| crystal | symmetry | system | theory | remark | result |
|---|---|---|---|---|---|
| LaNiPt | P-6m2 | - | r2SCAN | - | absolute local spin moment on Ni including SOC 0.54 Bohr magnetons; absolute local spin moment on Pt including SOC 0.15 Bohr magnetons |
| intermetallic PtAl3 | R-3m, no. 166 | - | SOGGA | - | computed band gap 0.0 eV |
| Sb2O9S2 | P41212, no. 92 | - | r2SCAN | - | electron density-of-states effective mass 7.3 m_0; effective density of states in the conduction band at room temperature 5e+20 per cm³; E_CB2 − E_CB1 0.00 eV; mh* 2.5 m_0; mdh* 2.4 m_0; valence-band effective DOS at room temperature 9.1e+19 per cm³ |
| ZnLa4GeO | Cmcm, no. 63 | - | r2SCAN | - | formation energy -1.2 eV/atom |
| C8H16N6S2 | C2/c, no. 15 | - | r2SCAN+rVV10 | - | elastic stiffness C46 2.3 GPa |
| potassium magnesium hydride (K2MgH4) | I4/mmm, no. 139 | Ba substitutional on K | r2SCAN with HSE06 band edges | - | unpaired-spin count for q = +1 0.00; unpaired-spin count for q = 0 1 |
| amorphous Al2O3 | - | interstitial O, mean over sites | HSE06 | this method failed its lab check; a learned potential made the glass | (1+/0) level relative to the valence band maximum 0.70 eV; (1+/0) level's depth below the conduction band minimum 4.77 eV; (0/1−) level relative to the valence band maximum 2.18 eV; (0/1−) level's depth below the conduction band minimum 3.28 eV; (1−/2−) level relative to the valence band maximum 1.74 eV; (1−/2−) level's depth below the conduction band minimum 3.72 eV |
| Na19Sm13Bi8O40 | P1 | - | HSE06 | 4f levels left out | computed direct band gap 1.73 eV; computed Eg (with SOC) 1.40 eV |
| TiCdTeO6 | P-31c, no. 163 | - | r2SCAN | - | formation energy -1.9 eV/atom |
| RaIn2O4 | P21/m | - | r2SCAN | - | E_above_hull 0.0 meV/atom; E_coh 4.63 eV/atom; D_calc 7.57 g/cm³; formation energy E_f calculated with spin–orbit coupling (SOC) -2.110 eV/atom |
| intermetallic NbCo | Pnma, no. 62 | - | r2SCAN | - | magnetic moment per atom 0.0 μ_B/atom |
| Mo0.25W0.75Te2 on WSSe | - | - | r2SCAN+rVV10 with HSE06 band edges | - | ΔEc (top layer relative to the bottom layer) -0.295 eV |